Al4Zn3Sr2Ge (space group P-4m2); r²SCAN; energy above the convex hull 52 meV/atom; atomisation energy per atom 2.94 eV per atom; electronic DOS g(EF) 0.28 per eV per atom; unrenormalised electronic heat capacity coefficient 6.6 mJ/(mol K²); crystal density 4.42 g/cm^3
GaAgSr2N (space group P2_1/m); r²SCAN; energy above the convex hull 79 meV/atom; atomisation energy per atom 3.33 eV per atom; electronic DOS g(EF) 0.44 per eV per atom; unrenormalised electronic heat capacity coefficient 5.15 mJ/(mol K²); crystal density 5.03 g/cm^3
In5Co2Sc4 (space group P2/m); r²SCAN; energy above the convex hull 0.0 meV/atom; atomisation energy per atom 3.85 eV per atom; electronic DOS g(EF) 0.42 per eV per atom; unrenormalised electronic heat capacity coefficient 10.8 mJ/(mol K²); crystal density 6.45 g/cm^3
Hf2PtN (space group Cmcm); r²SCAN; energy above the convex hull 118 meV/atom; atomisation energy per atom 7.25 eV per atom; electronic DOS g(EF) 0.60 per eV per atom; unrenormalised electronic heat capacity coefficient 5.68 mJ/(mol K²); crystal density 15.7 g/cm^3; formation energy E_f calculated with spin–orbit coupling (SOC) -1.447 eV per atom
FeTaHf2 (space group P4/mmm); r²SCAN; energy above the convex hull 119 meV/atom; atomisation energy per atom 6.32 eV per atom; electronic DOS g(EF) 0.75 per eV per atom; unrenormalised electronic heat capacity coefficient 7.08 mJ/(mol K²); crystal density 13.83 g/cm^3; formation energy E_f calculated with spin–orbit coupling (SOC) 0.010 eV per atom
Ag4YCa (space group Cmmm); r²SCAN; energy above the convex hull 41 meV/atom; atomisation energy per atom 3.20 eV per atom; electronic DOS g(EF) 0.49 per eV per atom; unrenormalised electronic heat capacity coefficient 6.90 mJ/(mol K²); crystal density 7.24 g/cm^3
Ga3Ho (space group Pm-3m); r²SCAN; energy above the convex hull 24 meV/atom; electronic DOS g(EF) 0.42 per eV per atom; unrenormalised electronic heat capacity coefficient 3.92 mJ/(mol K²); crystal density 8.29 g/cm^3 [observed: Ga3Ho (δ, β-PuAl3 type, P63/mmc): density 8.26 g/cm³ (X-ray diffraction)]
ScTiRuRh (space group P4mm); r²SCAN; energy above the convex hull 76 meV/atom; atomisation energy per atom 5.99 eV per atom; electronic DOS g(EF) 0.25 per eV per atom; unrenormalised electronic heat capacity coefficient 2.36 mJ/(mol K²); crystal density 7.96 g/cm^3
SnZn3Pt4La2 (space group P-4m2); r²SCAN; energy above the convex hull 46 meV/atom; atomisation energy per atom 4.71 eV per atom; electronic DOS g(EF) 0.57 per eV per atom; unrenormalised electronic heat capacity coefficient 13.4 mJ/(mol K²); crystal density 11.35 g/cm^3; formation energy E_f calculated with spin–orbit coupling (SOC) -0.866 eV per atom
Mo4Al17 (space group C2/c); r²SCAN; energy above the convex hull 9 meV/atom; atomisation energy per atom 4.26 eV per atom; electronic DOS g(EF) 0.24 per eV per atom; unrenormalised electronic heat capacity coefficient 11.8 mJ/(mol K²); crystal density 4.38 g/cm^3
AlGa4Y (space group Pmma); r²SCAN; energy above the convex hull 100 meV/atom; atomisation energy per atom 3.47 eV per atom; electronic DOS g(EF) 0.33 per eV per atom; unrenormalised electronic heat capacity coefficient 4.62 mJ/(mol K²); crystal density 5.90 g/cm^3
body-centered cubic Mo; r²SCAN; energy above the convex hull 0.0 meV/atom; atomisation energy per atom 5.63 eV per atom; electronic DOS g(EF) 0.55 per eV per atom; unrenormalised electronic heat capacity coefficient 1.30 mJ/(mol K²); crystal density 10.19 g/cm^3 [observed: cohesive energy 658 kJ/mol (atomisation enthalpy), Sommerfeld coefficient 1.91 mJ/(mol K²) (bcc), density 10.22 g/cm³ (bcc, 293 K)]
VTi4B6 (space group Cmmm); r²SCAN; energy above the convex hull 78 meV/atom; atomisation energy per atom 6.39 eV per atom; electronic DOS g(EF) 0.49 per eV per atom; unrenormalised electronic heat capacity coefficient 12.6 mJ/(mol K²); crystal density 4.75 g/cm^3
CaLaPt8B2 (space group P6/mmm); r²SCAN; energy above the convex hull 0.0 meV/atom; atomisation energy per atom 6.17 eV per atom; electronic DOS g(EF) 0.30 per eV per atom; unrenormalised electronic heat capacity coefficient 8.4 mJ/(mol K²); crystal density 14.87 g/cm^3; formation energy E_f calculated with spin–orbit coupling (SOC) -0.818 eV per atom
YInAl2 (space group P4/mmm); r²SCAN; energy above the convex hull 64 meV/atom; atomisation energy per atom 3.85 eV per atom; electronic DOS g(EF) 0.34 per eV per atom; unrenormalised electronic heat capacity coefficient 3.20 mJ/(mol K²); crystal density 5.13 g/cm^3
Sn6V6Nb (space group P6/mmm); r²SCAN; energy above the convex hull 14 meV/atom; atomisation energy per atom 4.29 eV per atom; electronic DOS g(EF) 0.42 per eV per atom; unrenormalised electronic heat capacity coefficient 12.7 mJ/(mol K²); crystal density 7.84 g/cm^3; formation energy E_f calculated with spin–orbit coupling (SOC) -0.129 eV per atom